Sr2ZrPbO6 [P4/mmm, No. 123] was studied in MACE-MPA-0 (machine-learned potential), where its conventional cell volume equals 152.3 Å³, its number of formula units Z equals 1 and its volume per atom equals 15.23 Å³.

Zn3PbS4 [Pm-3m, No. 221] was studied in r2SCAN, where its unit cell volume (Z = 1) equals 151.7 Å³ and its volume per atom equals 18.96 Å³.

Ag2HgSnSeS3 [P1, No. 1] was studied in r2SCAN+rVV10, where its cell volume equals 197.8 Å³ and its number of formula units Z equals 1.

Within r2SCAN, AlB2P3 [P3m1] is found to have a conventional cell volume of 173.0 Å³, a number of atoms in the cell of 12 and a volume per atom of 14.42 Å³.

Within r2SCAN+rVV10, Ag4Sn2Te5 [R-3m] is found to have a cell volume V (hexagonal axes) of 960.3 Å³, a number of formula units Z of 3 and a volume per atom of 29.10 Å³.

Within r2SCAN, LaPtAl2 [Cmcm, No. 63] is found to have a volume of the unit cell (Z = 4) of 342.2 Å³ and a volume per atom of 21.39 Å³.

Cr5Ge [P4/mmm, No. 123] was studied in r2SCAN, where its unit cell volume equals 78.78 Å³ and its number of atoms in the cell equals 6.

Within r2SCAN, V6AlSb [Pm-3, No. 200] is found to have a unit-cell volume of 114.2 Å³, a number of atoms in the cell of 8 and a volume per atom of 14.27 Å³.

K2FeGe3Se8 [P21, No. 4] was studied in BLYP (remark: it relaxed far from the starting structure), where its unit cell volume equals 1946 Å³, its number of atoms in the cell equals 56 and its volume per atom equals 34.75 Å³.

RbNbO3 (rubidium niobate) [P-1, No. 2] was studied in r2SCAN, where its conventional cell volume (Z = 4) equals 349.4 Å³ and its volume per atom equals 17.47 Å³.

Rh2Zn5 [R-3m, No. 166] was studied in r2SCAN, where its unit-cell volume (hexagonal axes, Z = 3) equals 287.5 Å³.

Within PBE, Hf2SiNb2N5 [Immm] is found to have a volume of the conventional unit cell of 214.5 Å³ and a number of formula units Z of 2.

Ni4Al3Si [R3, No. 146] was studied in r2SCAN, where its conventional cell volume (hexagonal axes, Z = 3) equals 280.8 Å³.

Within r2SCAN+rVV10, NaMgBi [P4/nmm, No. 129] is found to have a unit cell volume of 170.0 Å³ and a number of atoms in the cell of 6.

Within r2SCAN, Al6B2N2As5P [P1, No. 1] is found to have a unit cell volume (Z = 1) of 270.8 Å³.

Within PBEsol, RuCuAg [I4mm] is found to have a unit cell volume of 82.77 Å³ and a number of atoms in the cell of 6.

Within r2SCAN+rVV10, Bi5Cu4S10 [C2/m, No. 12] is found to have a unit cell volume of 818.1 Å³ and a number of atoms in the cell of 38.

VSCl [C2/m, No. 12] was studied in HSE06+D3(BJ), where its volume of the unit cell (Z = 4) equals 212.6 Å³.

ulexite (NaCaB5O6(OH)6·5H2O) was studied in r2SCAN+rVV10, at 300 K with vibrations, where its volume of the conventional unit cell (80 atoms) equals 669.6 Å³ and its volume per atom equals 8.370 Å³.

Within r2SCAN, VNiGe [Pnma, No. 62] is found to have a cell volume of 158.0 Å³, a number of atoms in the cell of 12 and a volume per atom of 13.17 Å³.

Tl2SnSe5 [I4/mcm, No. 140] was studied in r2SCAN, where its unit-cell volume (Z = 4) equals 910.4 Å³.

Within rVV10, Ti3S2O4 [C2/m, No. 12] is found to have a cell volume of 279.7 Å³, a number of atoms in the cell of 18 and a volume per atom of 15.54 Å³.

Within PET-MAD-S 1.6 (machine-learned potential), Ta2MoZn [P4/mmm, No. 123] is found to have a unit cell volume of 65.04 Å³ and a number of atoms in the cell of 4.

MgZnSnO4 [Imma, No. 74] was studied in PBEsol, where its volume of the unit cell equals 321.8 Å³ and its number of atoms in the cell equals 28.